DFT results

r2SCAN+rVV10 gives C8H14N2O9Sr [C2/c] an absolute value of the nuclear quadrupole coupling constant of nitrogen of 4.16 MHz and a highest pure quadrupole resonance frequency of nitrogen of 3.21 MHz. DFT (r2SCAN) predicts that V2NiPd8 [C2/m] has an absolute value of the nuclear quadrupole coupling constant of nickel of 15.8 MHz and a highest pure quadrupole resonance frequency of nickel of 7.91 MHz. r2SCAN+rVV10 predicts that CuRb2Cs3Sb2 [R-3m] has an absolute value of the nuclear quadrupole coupling constant of copper of 41.5 MHz, a highest pure quadrupole resonance frequency of copper of 20.8 MHz, a principal EFG component Vzz at the Sb site of -0.61 ×10²¹ V/m², a η of the EFG at Sb of 0.00, an absolute value of the nuclear quadrupole coupling constant of antimony of 8.05 MHz and a highest pure quadrupole resonance frequency of antimony of 2.41 MHz. r2SCAN+rVV10 predicts that NiPdNbTe3 [P21/m] has an absolute value of the nuclear quadrupole coupling constant of palladium of 53.5 MHz, a highest pure quadrupole resonance frequency of palladium of 15.9 MHz, a principal EFG component Vzz at the Nb site of 2.35 ×10²¹ V/m², a η of the EFG at Nb of 0.96, an absolute value of the nuclear quadrupole coupling constant of niobium of 18.2 MHz and a highest pure quadrupole resonance frequency of niobium of 2.79 MHz.